First-principles data

1. Al1 Se1 (R3m, no. 160), (11-20)-oriented surface: r2SCAN+rVV10 specific surface energy 0.87 J m-2
2. Cu2 Ge1 Rh1 Se4 (I-42m, no. 121), (112)-oriented surface: DFT (r2SCAN) specific surface energy 0.36 J m-2
3. Br2 I2 Nb1 (Immm, no. 71), (011)-oriented surface: r2SCAN+rVV10 specific surface energy 0.13 J m-2
4. O3 Sr1 Zr1 (C2/c, no. 15), (110)-oriented surface, 11.1 Å thick layer: optB88-vdW (remark: doubtful: it includes the strain energy of another functional's geometry) specific surface energy 1.84 J m-2
5. double perovskite La<sub>2</sub>MgGeO<sub>6</sub>, (02-21)-oriented surface: r2SCAN+rVV10 specific surface energy 1.70 J m-2
6. Ba2 Sb2 Te5 (P2<sub>1</sub>2<sub>1</sub>2<sub>1</sub>, no. 19), (001)-oriented surface: DFT (r2SCAN) specific surface energy 0.29 J m-2
7. Eu1 Si2 (I4<sub>1</sub>/amd, no. 141), (101)-oriented surface, terminated by Eu over Si: DFT (r2SCAN) specific surface energy 0.95 J m-2
8. Cl6 Gd1 Na2 Tl1 (R-3, no. 148), (0001)-oriented surface: DFT (r2SCAN) specific surface energy 0.17 J m-2